{"formula": "BiMg2SbO6", "sg": "No. 146", "xc": "r2SCAN", "electron Fröhlich parameter αe": 2.22, "polaron binding energy E_pol (electron) [meV]": 148, "e⁻ polaron eff. mass [mₑ]": 1.2, "valence-band Fröhlich constant": 4.37, "hole polaron stabilization energy [meV]": 304, "mean LO phonon frequency ωLO [meV]": 65}